compound, space group, case, theory, remark, result
Pb5Se2Te3, "Immm, #71", -, HSE06, -, calculated minimum direct energy gap 0.929 eV
K2SrSn4, "C2/c, #15", 119Sn Mössbauer parameters, r2SCAN, -, mean isomer shift δ with respect to CaSnO3 or SnO2 2.31 mm/s
KYGeS4, "P21, #4", electrons as charge carriers, r²SCAN + SOC, -, S at carrier concentration 1e+18 cm⁻³ and T = 900 K -725 μV K⁻¹; S at carrier concentration 1e+19 cm⁻³ and T = 900 K -527 μV K⁻¹; S at carrier concentration 1e+20 cm⁻³ and T = 900 K -329 μV K⁻¹; S at carrier concentration 1e+21 cm⁻³ and T = 900 K -130 μV K⁻¹
LaRu2GeAs, I4mm, -, r2SCAN, -, volume-specific absorption cross-section σ_abs/V of a small sphere in H₂O (400–700 nm) 14 μm²/μm³; volume-specific absorption cross-section σ_abs/V of a small sphere in H₂O (700–1350 nm) 7.3 μm²/μm³
Cu2RuS3, C2/m, -, r²SCAN+rVV10, -, atomic volume 15.7 Å3/atom
Ba2AsP, Cm, at 300 K, r²SCAN+rVV10, -, phononic part of the thermal conductivity 2.8 W m⁻¹ K⁻¹; lattice thermal conductivity κ_pure of isotopically pure material 2.8 W m⁻¹ K⁻¹; lattice thermal conductivity including grain-boundary scattering (100 nm grains) 2.1 W m⁻¹ K⁻¹; phonon thermal diffusivity 2.3 mm²/s; volumetric heat capacity at constant volume 1.25 MJ/(m³ K); heat-capacity-weighted mean anharmonic linewidth relative to frequency (%) 2.0
CuGaSeS, "I212121, #24", sulfur-site fluorine, r²SCAN with HSE06 band edges, -, (-/+) charge transition level above the VBM 1.21 eV; (-/+) charge transition level below the CBM 0.53 eV
CdGaSbS, R3m, "Pr on Cd's site, in the growth that favours it most", r²SCAN+rVV10 with HSE06 band edges, -, E_form (EF at midgap) 1.65 eV
Co(SO4)2, "P1, #1", -, r²SCAN+U, -, electron density-of-states effective mass 11 m₀; Nc at 300 K 9.7e+20 per cm³; ΔE to next CB (same spin) 0.07 eV; E_CBM(opposite spin) − E_CBM 0.82 eV; effective mass of holes 21 m₀; valence band DOS mass 9.3 m₀
C5H13NO7, P21, -, r²SCAN+rVV10, -, formation energy -0.74 eV atom⁻¹
Rb2Pb2Ti2O7, P-3m1, -, G0W0 with the Bethe-Salpeter equation (from r²SCAN), -, lowest direct exciton energy (G0W0+BSE) 4.56 eV; calculated electron–hole binding energy counted in the optical gap E_opt 0.76 eV
V2FePt, "P4/mmm, #123", -, r2SCAN, -, bare conduction-electron plasma energy Ep 4.50 eV; lowest of the three principal unscreened plasma energies 2.55 eV; ħω of the lowest plasmon 11.63 eV; αs (opaque sample) 36 %; luminous transmittance T_lum for a 10 nm thin film 12 %; width of the hyperbolic frequency range 0.00 eV
MoAu2Cu, "P4/mmm, #123", -, EAM (force field), -, lowest q = 0 optical phonon frequency ν_opt (minus sign if imaginary) 61.14 cm⁻¹
Ta3Hg, "Pm-3n, #223", -, HSE06, -, atomic volume 18.3 Å3/atom
GaVO4, "C2/m, #12", hydrogen interstitial, r²SCAN with HSE06 band edges, -, (0/+) charge transition level above the VBM 2.65 eV; (0/+) charge transition level below the CBM 1.06 eV
MgMn2Pd5, "I4/mmm, #139", -, r2SCAN, "metallic, and in good metals electrons carry most of the heat", B/G 2.66; longitudinal speed of sound 4.78 km s⁻¹; transverse acoustic velocity 2.39 km s⁻¹; mean sound speed 2.68 km s⁻¹; Debye characteristic temperature 324 K; glass limit of κ_lat 0.87 W m⁻¹ K⁻¹
Y4SbAsS2, "P2/m, #10", -, r2SCAN, -, electric field gradient Vzz at Sb 2.11 ×10²¹ V/m²; Sb-site field-gradient asymmetry parameter 0.28; absolute value of the nuclear quadrupole coupling constant of antimony 27.7 MHz; highest zero-field quadrupole resonance frequency of the Sb nuclei 8.18 MHz; electric field gradient Vzz at As 2.01 ×10²¹ V/m²; As-site field-gradient asymmetry parameter 0.04
Ta2Ru5Co, P4/mmm, -, PET-OMat-S (machine-learned potential), -, atomic volume 14.4 Å3/atom
V2Ni6Pd, "C2/m, #12", -, r2SCAN, -, absolute value of the nuclear quadrupole coupling constant of palladium 165 MHz; highest zero-field quadrupole resonance frequency of the Pd nuclei 48.8 MHz
Ca3MnNiO6, "R-3c, #167", "neutral nickel on the manganese site, 44-atom supercell, referenced to the pure elements", r2SCAN, not the ground state, E_form 3.39 eV
VZnGa2, "I-4m2, #119", -, r2SCAN, -, d ln μ/d ln V of the magnetic moment μ 1.07; B 120 GPa
La5Al2Sb, I4/mcm, -, r2SCAN, -, DOS at the Fermi level (SOC included) 0.84 per eV per atom
Y2PdAg, "P4/mmm, #123", "+2% biaxial strain in (110), no Poisson relaxation", PBEsol, doubtful, average electron speed at the Fermi level 4.652 10⁵ m/s; elastic strain energy 9.623 meV/atom
LaPuCd2Sb2O2, "P4mm, #99", -, HSE06, -, calculated minimum vertical gap between the valence and conduction bands 1.33 eV